{"formula": "Cu5Ge2", "sg": "#166", "xc": "r²SCAN", "energy above the ground-state hull [meV per atom]": 82, "cohesive energy of the solid [eV/atom]": 3.81, "DOS(EF) [per eV per atom]": 0.31, "band-structure Sommerfeld coefficient γ_band [mJ/(mol K²)]": 5.04, "crystallographic density Dx [g/cm³]": 8.14}